Task: estimate the PBEsol+DMFT result for cubic Co7Mn (Fm-3m).
Answer: highest long-lived on-site d-electron moment in the paramagnetic (PM) phase 2.189 μB and largest instantaneous d-electron local moment 2.820 μB

Task: estimate the PBEsol+DMFT result for trigonal manganese ditelluride (MnTe2) (P-3m1).
Answer: highest long-lived on-site d-electron moment in the paramagnetic (PM) phase 3.342 μB and largest instantaneous d-electron local moment 3.533 μB

Q: What does PBEsol+DMFT give for substitutional palladium on the copper site in monoclinic CdCu2GeS3Te (Cm) (substitution level 1/8)?
A: The highest long-lived on-site d-electron moment in the paramagnetic (PM) phase is 0.045 μB and the largest instantaneous d-electron local moment is 0.484 μB.

Q: What does PBEsol+DMFT give for orthorhombic Co7Mo (Pmmm)?
A: The highest long-lived on-site d-electron moment in the paramagnetic (PM) phase is 0.929 μB, the largest instantaneous d-electron local moment is 1.772 μB and the quasiparticle mass enhancement factor m*/mb is 2.153.

Q: What does PBEsol+DMFT give for TiZrW2N4 (Amm2)?
A: The highest long-lived on-site d-electron moment in the paramagnetic (PM) phase is 0.044 μB, the largest instantaneous d-electron local moment is 1.441 μB and the quasiparticle mass enhancement factor m*/mb is 1.057.

Q: What does PBEsol+DMFT give for tetragonal Ni5Co3 (P4/mmm)?
A: The highest long-lived on-site d-electron moment in the paramagnetic (PM) phase is 1.047 μB, the largest instantaneous d-electron local moment is 1.675 μB and the quasiparticle mass enhancement factor m*/mb is 2.410.

Task: estimate the PBEsol+DMFT result for tetragonal VNaCs2ClF5 (I4mm).
Answer: highest long-lived on-site d-electron moment in the paramagnetic (PM) phase 1.969 μB and largest instantaneous d-electron local moment 2.096 μB

Task: estimate the PBEsol+DMFT result for trigonal Ti2NbO6 (P312).
Answer: highest long-lived on-site d-electron moment in the paramagnetic (PM) phase 0.405 μB, largest instantaneous d-electron local moment 1.385 μB and quasiparticle mass enhancement factor m*/mb 1.470

Q: What does PBEsol+DMFT give for tetragonal Zn2CoMn (P4/mmm)?
A: The highest long-lived on-site d-electron moment in the paramagnetic (PM) phase is 3.120 μB and the largest instantaneous d-electron local moment is 3.322 μB.

Task: estimate the PBEsol+DMFT result for cubic AgPdY2 (Fm-3m).
Answer: highest long-lived on-site d-electron moment in the paramagnetic (PM) phase 0.013 μB, largest instantaneous d-electron local moment 0.742 μB and quasiparticle mass enhancement factor m*/mb 1.004

Q: What does PBEsol+DMFT give for rhombohedral RhAg2RbF6 (R-3)?
A: The highest long-lived on-site d-electron moment in the paramagnetic (PM) phase is 0.035 μB and the largest instantaneous d-electron local moment is 0.802 μB.

Q: What does PBEsol+DMFT give for cubic RhFeMnGe (F-43m) (-2.4% (111) biaxial strain)?
A: The highest long-lived on-site d-electron moment in the paramagnetic (PM) phase is 3.380 μB and the largest instantaneous d-electron local moment is 3.572 μB.

Task: estimate the PBEsol+DMFT result for Ru3Ge (Fm-3m) (on the lattice of Co3Ge).
Answer: highest long-lived on-site d-electron moment in the paramagnetic (PM) phase 0.372 μB, largest instantaneous d-electron local moment 1.526 μB and quasiparticle mass enhancement factor m*/mb 1.310

Q: What does PBEsol+DMFT give for cubic Co4MnTi (F-43m)?
A: The highest long-lived on-site d-electron moment in the paramagnetic (PM) phase is 3.660 μB and the largest instantaneous d-electron local moment is 3.796 μB.

Task: estimate the PBEsol+DMFT result for trigonal CuCo2La6Ba3 (P-31m).
Answer: highest long-lived on-site d-electron moment in the paramagnetic (PM) phase 0.050 μB, largest instantaneous d-electron local moment 1.387 μB and quasiparticle mass enhancement factor m*/mb 1.012

Task: estimate the PBEsol+DMFT result for hexagonal Ga2NbZr3C2 (P-6m2).
Answer: highest long-lived on-site d-electron moment in the paramagnetic (PM) phase 0.000 μB, largest instantaneous d-electron local moment 1.695 μB and quasiparticle mass enhancement factor m*/mb 1.027

Task: estimate the PBEsol+DMFT result for NbTaSi2C4 (P3m1) (-2.4% uniaxial strain along [11-20]).
Answer: highest long-lived on-site d-electron moment in the paramagnetic (PM) phase 0.057 μB, largest instantaneous d-electron local moment 1.630 μB and quasiparticle mass enhancement factor m*/mb 1.029

Task: estimate the PBEsol+DMFT result for Li2LaRh (Cmcm).
Answer: highest long-lived on-site d-electron moment in the paramagnetic (PM) phase 0.030 μB, largest instantaneous d-electron local moment 1.110 μB and quasiparticle mass enhancement factor m*/mb 1.019

Task: estimate the PBEsol+DMFT result for tetragonal Al5NiMo2 (P4/mmm).
Answer: highest long-lived on-site d-electron moment in the paramagnetic (PM) phase 0.355 μB and largest instantaneous d-electron local moment 1.698 μB

Q: What does PBEsol+DMFT give for orthorhombic iron monostannide (FeSn) (Cmmm)?
A: The highest long-lived on-site d-electron moment in the paramagnetic (PM) phase is 1.365 μB, the largest instantaneous d-electron local moment is 2.078 μB and the quasiparticle mass enhancement factor m*/mb is 3.348.

Task: estimate the PBEsol+DMFT result for cubic nickel disilicide (NiSi2) (Fm-3m) (under uniaxial strain of +3% in the [110] direction).
Answer: highest long-lived on-site d-electron moment in the paramagnetic (PM) phase 0.032 μB, largest instantaneous d-electron local moment 0.975 μB and quasiparticle mass enhancement factor m*/mb 1.063

Q: What does PBEsol+DMFT give for PrCuO3 (R-3c)?
A: The highest long-lived on-site d-electron moment in the paramagnetic (PM) phase is 0.126 μB, the largest instantaneous d-electron local moment is 0.942 μB and the quasiparticle mass enhancement factor m*/mb is 1.342.

Q: What does PBEsol+DMFT give for Rb2NaCoH6 (P-3m1)?
A: The highest long-lived on-site d-electron moment in the paramagnetic (PM) phase is 0.010 μB and the largest instantaneous d-electron local moment is 1.163 μB.

Q: What does PBEsol+DMFT give for trigonal Rh2Al3 (P-3m1)?
A: The highest long-lived on-site d-electron moment in the paramagnetic (PM) phase is 0.010 μB, the largest instantaneous d-electron local moment is 1.095 μB and the quasiparticle mass enhancement factor m*/mb is 1.044.

Task: estimate the PBEsol+DMFT result for tetragonal Rh4Pt (I4/m).
Answer: highest long-lived on-site d-electron moment in the paramagnetic (PM) phase 0.154 μB, largest instantaneous d-electron local moment 1.319 μB and quasiparticle mass enhancement factor m*/mb 1.203

Q: What does PBEsol+DMFT give for rhombohedral Nb2CSe2 (R-3m) (initial symmetry R-3m)?
A: The highest long-lived on-site d-electron moment in the paramagnetic (PM) phase is 0.000 μB, the largest instantaneous d-electron local moment is 1.671 μB and the quasiparticle mass enhancement factor m*/mb is 1.054.

Task: estimate the PBEsol+DMFT result for substitutional phosphorus on the nitrogen site (next to 5 Sc and 1 Ti) in tetragonal TiSc2N3 (I4/mmm) (substitution level 1/15).
Answer: highest long-lived on-site d-electron moment in the paramagnetic (PM) phase 0.088 μB and largest instantaneous d-electron local moment 1.428 μB

Task: estimate the PBEsol+DMFT result for cubic GaMnMo4Se8 (F-43m) (-2% (111) biaxial strain).
Answer: highest long-lived on-site d-electron moment in the paramagnetic (PM) phase 3.222 μB and largest instantaneous d-electron local moment 3.396 μB

Q: What does PBEsol+DMFT give for a neutral aluminum vacancy (next to 6 Al and 6 Ta) in hexagonal AlCrTaC (P-6m2) (periodic cell with 32 atoms)?
A: The highest long-lived on-site d-electron moment in the paramagnetic (PM) phase is 0.479 μB and the largest instantaneous d-electron local moment is 2.001 μB.

Q: What does PBEsol+DMFT give for orthorhombic Al2MnGe (Cmcm) (-3% (010) biaxial strain)?
A: The highest long-lived on-site d-electron moment in the paramagnetic (PM) phase is 0.760 μB, the largest instantaneous d-electron local moment is 1.972 μB and the quasiparticle mass enhancement factor m*/mb is 2.196.

Q: What does PBEsol+DMFT give for MnFe6Al5 (Cmmm)?
A: The highest long-lived on-site d-electron moment in the paramagnetic (PM) phase is 2.327 μB and the largest instantaneous d-electron local moment is 2.799 μB.

Q: What does PBEsol+DMFT give for ZrNbFe2Ir2Ga2 (P-4m2)?
A: The highest long-lived on-site d-electron moment in the paramagnetic (PM) phase is 0.721 μB, the largest instantaneous d-electron local moment is 1.824 μB and the quasiparticle mass enhancement factor m*/mb is 2.090.